DFT results

formula  symmetry  method  harmonic mean of the directional hole effective masses [m_0]  Hill shear modulus [GPa]  Young's modulus (Voigt–Reuss–Hill average) [GPa]  second-order elastic constant C11 [GPa]  second-order elastic constant C12 [GPa]
ordered In0.2Ga0.4Al0.4P  I-4m2  GGA-PBEsol  0.266  44.87  113.8  150.2  32.99